First-principles data

CsGaUI₆ in P3̄1c; r²SCAN+U; magnetic moment 0.00 μB per formula unit
CsAu(SeO₄)₂ in C2/m; r²SCAN; magnetic moment 0.00 μB per formula unit
Y₃HfAs₄ in Cmmm; r²SCAN; magnetic moment 0.00 μB per formula unit
MnSnRuO6 in P42nm; r²SCAN+U; magnetic moment 1.00 μB per formula unit
L12 ZrAl₃; r²SCAN; magnetic moment 0.00 μB per formula unit
TaVGe in P6̄2m; GGA-PBEsol; magnetic moment 0.95 μB per formula unit
Cu₃Mg₂SbO₆ in C2/m; HSE; magnetic moment 0.00 μB per formula unit
CsNaPtS₂ in Cmc2₁; r²SCAN+rVV10; magnetic moment 0.00 μB per formula unit
LiHfIrSn in F4̄3m; r²SCAN; magnetic moment 0.00 μB per formula unit
Lu₄Ta₂O₁₁ in P2; GGA-PBE; magnetic moment 0.00 μB per formula unit
CsFeO₂ in C2/c; r²SCAN+U; magnetic moment 0.00 μB per formula unit
La₅Bi₃ in P6₃/mcm; GGA-PBEsol; magnetic moment 0.00 μB per formula unit
Ag₂SrSiS₄ in I4̄2m; HSE; magnetic moment 0.00 μB per formula unit
Li₂AgNiF₆ in P1; r²SCAN+U; magnetic moment 1.0 μB per formula unit
Ti₂VCr₂N₅ in R3m; GGA-PBEsol (remark: doubtful; another spin order may be lower); magnetic moment 4.27 μB per formula unit
Fe₅B₂ in C2/c; r²SCAN; magnetic moment 11.49 μB per formula unit